When H2P–Si–Si(O)(O)–OH dimers is calculated with DFT-PBE, the energy cost of strain and steric crowding is 0.46 eV per dimer and the E_ion is 4.75 eV.
When a surface with H3CO–Si(O)–Si–OCH3 dimers is calculated with DFT-PBE, the energy cost of strain and steric crowding is 0.97 eV per dimer and the E_ion is 3.89 eV.